Simulation summary

At the PBE level, YCoSn [Pnma] shows a cell volume V (12 atoms) of 245.0 Å³.

According to r²SCAN+rVV10, Rb4CdBr6 [R-3c] has a conventional cell volume (hexagonal axes, Z = 6) of 2340 Å³.

According to r²SCAN+rVV10, LiHI [C2/m] has a unit cell volume of 312.2 Å³ and a number of formula units Z of 4.

At the HSEsol level, K3AlO3 [C2/m] shows a volume of the unit cell of 470.1 Å³ and a number of formula units Z of 4.

According to r2SCAN, Y6O [R-3] has a unit cell volume (hexagonal axes) of 586.3 Å³ and a number of atoms in the cell of 21.

According to r2SCAN, Au2TeS [Cmc21] (remark: doubtful: it relaxed to a cell whose proportions differ from the given one's by over 8%) has a cell volume V of 407.4 Å³, a number of formula units Z of 4 and a volume per atom of 25.47 Å³.

According to SevenNet-l3i5 (machine-learned potential), SrGaTaS5 [C2/c] has a unit-cell volume of 764.2 Å³ and a number of atoms in the cell of 32.

At the r2SCAN level, Co2Ni [Pnma] shows a unit cell volume of 127.7 Å³ and a number of atoms in the cell of 12.

At the LDA level, LiBaBi [P63/mmc] shows a volume of the conventional unit cell of 186.9 Å³, a number of atoms in the cell of 6 and a volume per atom of 31.15 Å³.

According to PBEsol, strontium zinc oxysulfide [P63mc] has a unit cell volume (Z = 2) of 150.7 Å³.

According to r2SCAN, Be2Cd2Se3Te [Pm] has a conventional cell volume (8 atoms) of 193.0 Å³.

According to r²SCANh, BiMgO3 [R3] has a conventional cell volume (hexagonal axes, 30 atoms) of 374.1 Å³.

According to r2SCAN, Hg4SSe3 [P-43m] has a cell volume V of 230.2 Å³, a number of formula units Z of 1 and a volume per atom of 28.78 Å³.

According to r²SCAN+D4, AuAlTe2 [Ibam] has a volume of the unit cell (Z = 4) of 476.6 Å³.

According to LDA, GaIn3As2PSb [Pm] has a conventional cell volume of 216.3 Å³ and a number of atoms in the cell of 8.

At the r²SCAN+U level, Sr2NiTeO6 [I4/m] shows a unit cell volume (Z = 2) of 248.2 Å³.

At the r2SCAN level, cesium tetrafluoroaurate(III) [Pm-3m] shows a cell volume V of 564.8 Å³, a number of atoms in the cell of 18 and a volume per atom of 31.38 Å³.

At the r²SCAN+rVV10 level, MgHgZn2S3Se [Cm] shows a volume of the unit cell of 358.2 Å³ and a number of formula units Z of 2.

According to PBE, tetragonal strontium disilicide has a unit cell volume (Z = 4) of 274.3 Å³.

According to HSE06, Ga5AlAs2Sb4 [P3m1] has a unit cell volume (12 atoms) of 323.9 Å³.

At the GFN1-xTB (tight binding) level, zinc-blende SiGe shows a conventional cell volume of 185.1 Å³ and a number of formula units Z of 4.

At the LDA level, TlAu3O6 [C2/m] shows a cell volume V of 274.1 Å³ and a number of atoms in the cell of 20.

At the vdW-DF-cx level, osmium(IV) oxide [P42/mnm] shows a conventional cell volume (6 atoms) of 63.72 Å³.

At the PBE level, Mg2Zn3O5 [R-3m] shows a unit cell volume (hexagonal axes) of 298.8 Å³ and a number of atoms in the cell of 30.